First-principles data

ilmenite-type NaMgCl₃ / r2SCAN+SOC / VB spin splitting 0.00 meV / valence-band spin-splitting coefficient α 0.00 eV Å / conduction-band spin splitting 0.00 meV / linear spin-splitting coefficient of the conduction band 0.00 eV Å
C₁₆H₁₄CaN₂O₄ [C2/c] / r2SCAN+SOC / VB spin splitting 0.00 meV / valence-band spin-splitting coefficient α 0.00 eV Å / conduction-band spin splitting 0.00 meV / linear spin-splitting coefficient of the conduction band 0.00 eV Å
LiBiO₂ [P4/nmm] / r2SCAN+SOC / VB spin splitting 0.00 meV / valence-band spin-splitting coefficient α 0.00 eV Å / conduction-band spin splitting 0.00 meV / linear spin-splitting coefficient of the conduction band 0.00 eV Å
Rb3Bi2Cl6F3 [P-3m1] / r2SCAN+SOC / VB spin splitting 0.00 meV / valence-band spin-splitting coefficient α 0.00 eV Å / conduction-band spin splitting 0.00 meV / linear spin-splitting coefficient of the conduction band 0.00 eV Å
Te2SO7 [Pmn21] / r2SCAN+SOC / VB spin splitting 1 meV / conduction-band spin splitting 0.00 meV
PbCeF₆ [P2/c] / r2SCAN+SOC / VB spin splitting 0.00 meV / valence-band spin-splitting coefficient α 0.00 eV Å / conduction-band spin splitting 0.00 meV / linear spin-splitting coefficient of the conduction band 0.00 eV Å
TlBS₃ [P2₁/c] / r2SCAN+SOC / VB spin splitting 0.00 meV / valence-band spin-splitting coefficient α 0.00 eV Å / conduction-band spin splitting 0.00 meV / linear spin-splitting coefficient of the conduction band 0.00 eV Å
K₃Tl₃MgBr₈ [R3̄m] / r2SCAN+SOC / VB spin splitting 0.00 meV / valence-band spin-splitting coefficient α 0.00 eV Å / conduction-band spin splitting 0.00 meV / linear spin-splitting coefficient of the conduction band 0.00 eV Å
K₃BP₂ [C2/c] / r2SCAN+SOC / VB spin splitting 0.00 meV / valence-band spin-splitting coefficient α 0.00 eV Å / conduction-band spin splitting 0.00 meV / linear spin-splitting coefficient of the conduction band 0.00 eV Å
SrZnSnSe₄ [Ama2] / r2SCAN+SOC / VB spin splitting 6 meV / valence-band spin-splitting coefficient α 0.09 eV Å / conduction-band spin splitting 0.00 meV / linear spin-splitting coefficient of the conduction band 0.07 eV Å
Rb₂SrAs₂O₇ [C2/c] / r2SCAN+SOC / VB spin splitting 0.00 meV / valence-band spin-splitting coefficient α 0.00 eV Å / conduction-band spin splitting 0.00 meV / linear spin-splitting coefficient of the conduction band 0.00 eV Å
RbKSe₃ [Cmc2₁] / r2SCAN+SOC / VB spin splitting 8 meV / conduction-band spin splitting 0.00 meV
Na2BiSbS4 [P2/m] / r2SCAN+SOC / VB spin splitting 0.00 meV / valence-band spin-splitting coefficient α 0.00 eV Å / conduction-band spin splitting 0.00 meV / linear spin-splitting coefficient of the conduction band 0.00 eV Å
Th₂PON [P3m1] / r2SCAN+SOC / VB spin splitting 0.00 meV / conduction-band spin splitting 0.00 meV
C₁₈H₁₉NO [P1̄] / r2SCAN+SOC / VB spin splitting 0.00 meV / valence-band spin-splitting coefficient α 0.00 eV Å / conduction-band spin splitting 0.00 meV / linear spin-splitting coefficient of the conduction band 0.00 eV Å
C₁₆H₁₁Cl₂NO₄ [P1̄] / r2SCAN+SOC / VB spin splitting 0.00 meV / valence-band spin-splitting coefficient α 0.00 eV Å / conduction-band spin splitting 0.00 meV / linear spin-splitting coefficient of the conduction band 0.00 eV Å
Cr2ZrO8 [P-3m1] / r2SCAN+SOC / VB spin splitting 0.00 meV / valence-band spin-splitting coefficient α 0.00 eV Å / conduction-band spin splitting 0.00 meV / linear spin-splitting coefficient of the conduction band 0.00 eV Å
C₆H₈O₄Zn [P2/c] / r2SCAN+SOC / VB spin splitting 0.00 meV / valence-band spin-splitting coefficient α 0.00 eV Å / conduction-band spin splitting 0.00 meV / linear spin-splitting coefficient of the conduction band 0.00 eV Å
PdSiSe [Pca2₁] / r2SCAN+SOC / VB spin splitting 34 meV / conduction-band spin splitting 30 meV
Rb2KInH6 [Fm-3m] / r2SCAN+SOC / VB spin splitting 0.00 meV / valence-band spin-splitting coefficient α 0.00 eV Å / conduction-band spin splitting 0.00 meV / linear spin-splitting coefficient of the conduction band 0.00 eV Å
Ti₃Ni₄Sb₄ [I4̄2m] / r2SCAN+SOC / VB spin splitting 0.00 meV / valence-band spin-splitting coefficient α 0.13 eV Å / conduction-band spin splitting 0.00 meV
KAuS₃ [C2/c] / r2SCAN+SOC / VB spin splitting 0.00 meV / valence-band spin-splitting coefficient α 0.00 eV Å / conduction-band spin splitting 0.00 meV / linear spin-splitting coefficient of the conduction band 0.00 eV Å
C₈H₁₄N₆S₂Zn [P1̄] / r2SCAN+SOC / VB spin splitting 0.00 meV / valence-band spin-splitting coefficient α 0.00 eV Å / conduction-band spin splitting 0.00 meV / linear spin-splitting coefficient of the conduction band 0.00 eV Å
Lu₂Zr₂O₇ [C2/m] / r2SCAN+SOC / VB spin splitting 0.00 meV / valence-band spin-splitting coefficient α 0.00 eV Å / conduction-band spin splitting 0.00 meV / linear spin-splitting coefficient of the conduction band 0.00 eV Å
C₅H₄N₂O₅Pb [P2₁/c] / r2SCAN+SOC / VB spin splitting 0.00 meV / valence-band spin-splitting coefficient α 0.00 eV Å / conduction-band spin splitting 0.00 meV / linear spin-splitting coefficient of the conduction band 0.00 eV Å
NaTl2PaBr8 [P2/m] / r2SCAN+SOC / VB spin splitting 0.00 meV / valence-band spin-splitting coefficient α 0.00 eV Å / conduction-band spin splitting 0.00 meV / linear spin-splitting coefficient of the conduction band 0.00 eV Å
ordered AgIn₀.₅Ga₀.₅O₂ [P3̄m1] / r2SCAN+SOC / VB spin splitting 0.00 meV / valence-band spin-splitting coefficient α 0.00 eV Å / conduction-band spin splitting 0.00 meV / linear spin-splitting coefficient of the conduction band 0.00 eV Å
C₈H₉BrN₂O [P2₁] / r2SCAN+SOC / VB spin splitting 9 meV / valence-band spin-splitting coefficient α 0.17 eV Å / conduction-band spin splitting 0.00 meV
C₆H₁₆Cl₆HfN₂S₂ [P2₁/c] / r2SCAN+SOC / VB spin splitting 0.00 meV / valence-band spin-splitting coefficient α 0.00 eV Å / conduction-band spin splitting 0.00 meV / linear spin-splitting coefficient of the conduction band 0.00 eV Å
K2ZrGe2O7 [C2/c] / r2SCAN+SOC / VB spin splitting 0.00 meV / valence-band spin-splitting coefficient α 0.00 eV Å / conduction-band spin splitting 0.00 meV / linear spin-splitting coefficient of the conduction band 0.00 eV Å
TlAu(IO₃)₄ [C2] / r2SCAN+SOC / VB spin splitting 4 meV / valence-band spin-splitting coefficient α 0.12 eV Å / conduction-band spin splitting 14 meV / linear spin-splitting coefficient of the conduction band 0.11 eV Å
gamma-chlorpropamide (C₁₀H₁₃ClN₂O₃S) / r2SCAN+SOC / VB spin splitting 0.00 meV / conduction-band spin splitting 0.00 meV